DFT results

crystal; space group; method; result
Sc3HfZr2; Pmmn; r²SCAN; "principal EFG component Vzz at the Hf site -8.06 ×10²¹ V/m²; asymmetry parameter of the electric field gradient at Hf 0.57; absolute value of eQV_zz/h at the hafnium nucleus 657 MHz; highest Hf NQR frequency 136 MHz; principal EFG component Vzz at the Zr site -3.73 ×10²¹ V/m²; asymmetry parameter of the electric field gradient at Zr 0.66"
IrInGe; Pnma; r²SCAN; "principal EFG component Vzz at the In site 3.81 ×10²¹ V/m²; asymmetry parameter of the electric field gradient at In 0.12; absolute value of eQV_zz/h at the indium nucleus 71.2 MHz; highest In NQR frequency 11.9 MHz; principal EFG component Vzz at the Ge site -4.05 ×10²¹ V/m²; asymmetry parameter of the electric field gradient at Ge 0.65"
SrPdGa; Pbcm; r²SCAN; "principal EFG component Vzz at the Sr site -5.79 ×10²¹ V/m²; asymmetry parameter of the electric field gradient at Sr 0.24; absolute value of eQV_zz/h at the strontium nucleus 42.7 MHz; highest Sr NQR frequency 7.08 MHz; principal EFG component Vzz at the Pd site 9.91 ×10²¹ V/m²; asymmetry parameter of the electric field gradient at Pd 0.26"
Tl2IrF6; I4/mmm; r²SCAN; "principal EFG component Vzz at the Tl site 2.56 ×10²¹ V/m²; asymmetry parameter of the electric field gradient at Tl 0.00"
YTaON2; Pnma; r²SCAN; "principal EFG component Vzz at the O site 2.30 ×10²¹ V/m²; asymmetry parameter of the electric field gradient at O 0.87; absolute value of eQV_zz/h at the oxygen nucleus 1.42 MHz; highest O NQR frequency 0.384 MHz; principal EFG component Vzz at the N site 2.43 ×10²¹ V/m²; asymmetry parameter of the electric field gradient at N 0.65"
Mg2FePt9; P4/mmm; r²SCAN; "principal EFG component Vzz at the Mg site 0.05 ×10²¹ V/m²; asymmetry parameter of the electric field gradient at Mg 0.00; absolute value of eQV_zz/h at the magnesium nucleus 0.226 MHz; highest Mg NQR frequency 0.068 MHz; asymmetry parameter of the electric field gradient at Fe 0.00"
Rb2ZrW3O12; R-3m; r²SCAN; "principal EFG component Vzz at the Rb site -0.132 ×10²¹ V/m²; asymmetry parameter of the electric field gradient at Rb 0.00; absolute value of eQV_zz/h at the rubidium nucleus 0.426 MHz; highest Rb NQR frequency 0.213 MHz; principal EFG component Vzz at the Zr site -1.43 ×10²¹ V/m²; asymmetry parameter of the electric field gradient at Zr 0.00"
Sr2Cu2TeSF2; P4mm; r²SCAN; "principal EFG component Vzz at the S site -3.28 ×10²¹ V/m²; asymmetry parameter of the electric field gradient at S 0.00; absolute value of eQV_zz/h at the sulfur nucleus 5.51 MHz; highest S NQR frequency 2.75 MHz; principal EFG component Vzz at the F site 0.74 ×10²¹ V/m²; asymmetry parameter of the electric field gradient at F 0.50"
Y4InAl3; P4/mmm; r²SCAN; "principal EFG component Vzz at the In site -1.08 ×10²¹ V/m²; asymmetry parameter of the electric field gradient at In 0.00; absolute value of eQV_zz/h at the indium nucleus 20.1 MHz; highest In NQR frequency 3.35 MHz"
Li2Mg3Pt2Ga; P-4m2; r²SCAN; "principal EFG component Vzz at the Ga site 1.47 ×10²¹ V/m²; asymmetry parameter of the electric field gradient at Ga 0.00; absolute value of eQV_zz/h at the gallium nucleus 6.08 MHz; highest Ga NQR frequency 3.04 MHz"
YSc2MgIn4; R-3m; r²SCAN; "principal EFG component Vzz at the Y site -2.21 ×10²¹ V/m²; asymmetry parameter of the electric field gradient at Y 0.00; principal EFG component Vzz at the Sc site 0.15 ×10²¹ V/m²; asymmetry parameter of the electric field gradient at Sc 0.00; absolute value of eQV_zz/h at the scandium nucleus 0.794 MHz; highest Sc NQR frequency 0.170 MHz"
Na5PaO5; C2/m; r²SCAN; "principal EFG component Vzz at the Pa site 15.4 ×10²¹ V/m²; asymmetry parameter of the electric field gradient at Pa 0.58"
LiCaGaP2; C2/m; r²SCAN; "principal EFG component Vzz at the Li site -0.065 ×10²¹ V/m²; asymmetry parameter of the electric field gradient at Li 0.12; absolute value of eQV_zz/h at the lithium nucleus 0.063 MHz; highest Li NQR frequency 0.031 MHz; principal EFG component Vzz at the Ca site 3.06 ×10²¹ V/m²; asymmetry parameter of the electric field gradient at Ca 0.24"
Sc2CSe; P63/mmc; r²SCAN; "principal EFG component Vzz at the Se site 5.50 ×10²¹ V/m²; asymmetry parameter of the electric field gradient at Se 0.00"
Mg6AuZn2; P-3m1; r²SCAN; "principal EFG component Vzz at the Zn site 0.38 ×10²¹ V/m²; asymmetry parameter of the electric field gradient at Zn 0.00; absolute value of eQV_zz/h at the zinc nucleus 1.13 MHz; highest Zn NQR frequency 0.339 MHz"
SrCuGaSi2; I-4m2; r²SCAN; "principal EFG component Vzz at the Si site -2.89 ×10²¹ V/m²; asymmetry parameter of the electric field gradient at Si 0.10"